Calculated properties

orthorhombic AlIn2N3 in #36 by PBEsol => net magnetic moment per formula unit 0.00 μB
monoclinic NbTi8Al15O40 in #6 by HSE06 (remark: the magnetic order is undecided) => net magnetic moment per formula unit 2.00 μB
monoclinic NiCo2W2TaB3 in #14 by r2SCAN => net magnetic moment per formula unit 0.00 μB
MnRh4Ge2 in R-3m by r2SCAN => net magnetic moment per formula unit 0.00 μB
monoclinic RuPS in #14 by r2SCAN+rVV10 => net magnetic moment per formula unit 0.00 μB
hexagonal Ba2CuO5B in #176 by r2SCAN => net magnetic moment per formula unit 0.00 μB
orthorhombic InNiCu2F7 in #74 by PBE+U => net magnetic moment per formula unit 0.00 μB
tetragonal MgCaSb in #129 by r2SCAN+rVV10 (remark: the magnetic order is undecided) => net magnetic moment per formula unit 0.91 μB
AcCu2Al3 in P6/mmm by r2SCAN => net magnetic moment per formula unit 0.00 μB
trigonal RuTiAs in #157 by r2SCAN+rVV10 => net magnetic moment per formula unit 0.00 μB
orthorhombic Ti4O5N in #24 by r2SCAN => net magnetic moment per formula unit 2.88 μB
monoclinic PtMnLi3O6 in #5 by r2SCAN => net magnetic moment per formula unit 0.00 μB
hexagonal Mn6NaGe6 in #191 by r2SCAN (remark: the magnetic order is undecided) => net magnetic moment per formula unit 0.00 μB
monoclinic CuO in C2/c by LDA => net magnetic moment per formula unit 0.00 μB
cubic Co3LiC in #221 by PBEsol+SOC => net magnetic moment per formula unit 2.00 μB
orthorhombic RuCrSbO7 in #20 by r2SCAN+U+rVV10 (remark: the magnetic order is undecided) => net magnetic moment per formula unit 0.21 μB
wolframite TaInO4 in #13 by HSE06 => net magnetic moment per formula unit 0.00 μB
tetragonal GaTa2Sb3 in #115 by r2SCAN => net magnetic moment per formula unit 0.00 μB
Rb2SrCl4 in C2 by r2SCAN => net magnetic moment per formula unit 0.00 μB
monoclinic PuLiRb2Br6 in #14 by r2SCAN+U => net magnetic moment per formula unit 5.0 μB
triclinic Ta8Al8Nd3Sr13O48 in #1 by r2SCAN (remark: 4f moments left out; the magnetic order is undecided) => net magnetic moment per formula unit 0.00 μB
monoclinic ZnLi2SiS4 in #7 by r2SCAN => net magnetic moment per formula unit 0.00 μB
calcite-type VBO3 in #167 by revPBE => net magnetic moment per formula unit 2.0 μB
cubic CoMg2H6 in #225 by PBE => net magnetic moment per formula unit 0.00 μB
rhombohedral Sc3Gd3TeO12 in #146 by PBEsol+SOC (remark: another spin order may be lower) => net magnetic moment per formula unit 20.86 μB
monoclinic Nb25S48 in #8 by r2SCAN+rVV10 (remark: the magnetic order is undecided) => net magnetic moment per formula unit 0.92 μB
rhombohedral Hf5Sc3N8 in #166 by PBEsol => net magnetic moment per formula unit 0.00 μB
Sc4PtSi4 in C2/m by r2SCAN (remark: the magnetic order is undecided) => net magnetic moment per formula unit 0.32 μB
orthorhombic Ga6P5SCl in #31 by r2SCAN+D4 => net magnetic moment per formula unit 0.00 μB
imiterite (HgAg2S2) in #14 by r2SCAN => net magnetic moment per formula unit 0.00 μB
rocksalt ZrS by r2SCAN => net magnetic moment per formula unit 0.00 μB
trigonal Mo4MnCoNiB7N7SeS7Br3Cl3 in #143 by r2SCAN+rVV10 (remark: the magnetic order is undecided) => net magnetic moment per formula unit 0.01 μB